DFT results

Zr4VWN6 (C2/m) | hybrid DFT (HSE06) (remark: not the ground state) | conventional cell volume 269.3 Å³ | number of atoms in the cell 24 | volume per atom 11.22 Å³
defect chalcopyrite Hg2SnSe4 (I-4) | hybrid DFT (HSE06) | conventional cell volume 409.4 Å³ | number of formula units Z 2 | volume per atom 29.24 Å³
Ba4Al11Sn12 (I-43m) | r2SCAN+rVV10 | conventional cell volume (Z = 2) 1555 Å³
K2PdClBr3 (Amm2) | DFT (LDA) | conventional cell volume 405.0 Å³ | number of formula units Z 2
SrSi7N10 (Pc) | PBE0 | conventional cell volume (Z = 2) 424.1 Å³
YbY2RhPd2Pb3 (Amm2) | DFT (r2SCAN) | conventional cell volume (18 atoms) 401.2 Å³
Cs3Eu4Cl12 (Im-3) | r2SCAN+rVV10 | conventional cell volume (38 atoms) 1353 Å³
Rh2CuSi (P4/mmm) | DFT (PBEsol) | conventional cell volume (4 atoms) 49.92 Å³
Cu2ZnSnSe2S2 (Cmm2) | hybrid DFT (HSE06) | conventional cell volume (Z = 2) 347.9 Å³
RuCuF6 (P-31c) | SevenNet-0 (machine-learned potential) | conventional cell volume (16 atoms) 210.5 Å³
PaPt3 (P6_3/mmc) | DFT (r2SCAN) | conventional cell volume 143.8 Å³ | number of formula units Z 2 | volume per atom 17.98 Å³
PbBPO5 (P3221) | DFT (PBEsol) | conventional cell volume (Z = 3) 284.5 Å³
BiHf2O3F5 (Cm) | hybrid DFT (HSE06) | conventional cell volume 281.2 Å³ | number of atoms in the cell 22
CuMgScS3 (R3m) | DFT (r2SCAN) | conventional cell volume (hexagonal axes) 352.3 Å³ | number of atoms in the cell 18
Rb3AmV2O8 (P-3m1) | DFT (r2SCAN) | conventional cell volume 253.3 Å³ | number of atoms in the cell 14
Sn5S2Se3 (I4/mmm) | DFT (PBEsol) | conventional cell volume 505.7 Å³ | number of formula units Z 2
CaMg2S3 (Immm) | DFT (PBEsol) | conventional cell volume 229.0 Å³ | number of atoms in the cell 12
CaTe (P6_3/mmc) | DFT (PBE) | conventional cell volume (4 atoms) 162.5 Å³
Ba4PdCu3 (Pmm2) | DFT (r2SCAN) | conventional cell volume (Z = 1) 259.2 Å³
Sc6As5S (C2/m) | DFT (r2SCAN) | conventional cell volume 481.4 Å³ | number of atoms in the cell 24
ZrSnS4 (P-4m2) | DFT (PBEsol) | conventional cell volume 126.2 Å³ | number of atoms in the cell 6
AlBiO4 (Cmmm) | PBEsol+D3 | conventional cell volume 133.8 Å³ | number of formula units Z 2 | volume per atom 11.15 Å³
Hf4N4AtBr3 (Fmm2) | r2SCAN+D3(BJ) | conventional cell volume (48 atoms) 1073 Å³
BaSr2S3 (Immm) | MACE-MPA-0 (machine-learned potential) | conventional cell volume (12 atoms) 359.2 Å³ | volume per atom 29.93 Å³
Pt3Cu4Au (I4/mmm) | DFT (r2SCAN) | conventional cell volume (16 atoms) 219.0 Å³ | volume per atom 13.69 Å³
InGaTe2 (R3m) | PBE+D3(BJ) | conventional cell volume (hexagonal axes) 387.7 Å³ | number of formula units Z 3 | volume per atom 32.31 Å³
SnSi5Ge6 (Cm) | MACE-MPA-0 (machine-learned potential) | conventional cell volume (24 atoms) 546.3 Å³ | volume per atom 22.76 Å³
Pb2Zr2N3F3 (Pmmm) | SevenNet-l3i5 (machine-learned potential) | conventional cell volume (10 atoms) 153.3 Å³
Tl2ZnSnS4 (I-42m) | r2SCAN+rVV10 | conventional cell volume 388.5 Å³ | number of formula units Z 2
La4CuVO8 (Cmmm) | PBE+U | conventional cell volume (Z = 2) 395.4 Å³
Mn4SnTe8 (R-3m) | r2SCAN+rVV10 | conventional cell volume (hexagonal axes) 1133 Å³ | number of atoms in the cell 39 | volume per atom 29.06 Å³
TaCr2 (Fd-3m) | DFT (r2SCAN) | conventional cell volume (24 atoms) 326.1 Å³